crystal & space group & theory & incompressibility [GPa] \\
\hline
monoclinic Ba$_{4}$Sb$_{2}$O & P2$_{1}$/m & r²SCAN+rVV10 & 24 \\
monoclinic Tb$_{6}$ThSe$_{8}$ & C2/m & r²SCAN & 76 \\
EuMg5Ga2 & Immm & SevenNet-0 (machine-learned potential) & 35 \\
hexagonal Y$_{3}$NiPd$_{2}$In$_{3}$ & P-62m & r²SCAN & 94 \\